a protactinium(110)/SrMg(110) stack was studied in r2SCAN+rVV10, where its work per unit area to separate the interface into two free surfaces equals 1.52 J m⁻², its shortest nearest-neighbor distance across the interface equals 3.23 angstrom and its contact potential equals 0.64 eV.
Within r2SCAN+rVV10, a palladium(111)/monoclinic molybdenum dioxide (101̄) stack, fit 2 is found to have a work per unit area to separate the interface into two free surfaces of 1.79 J m⁻², a shortest nearest-neighbor distance across the interface of 1.99 angstrom and a contact potential of 0.491 eV.
Within r2SCAN+rVV10, an indium monoselenide (0001) (P6̄m2)/hexagonal cadmium sulfide (101̄0) stack is found to have a work per unit area to separate the interface into two free surfaces of 0.33 J m⁻², a shortest nearest-neighbor distance across the interface of 3.00 angstrom and a potential step due to the interface dipole of -0.81 eV.
Within r2SCAN+rVV10, Fm-3m LuS(100) on Fm-3m MnS(100) (remark: this method failed a lab check: work of separation) is found to have a work per unit area to separate the interface into two free surfaces of 1.35 J m⁻².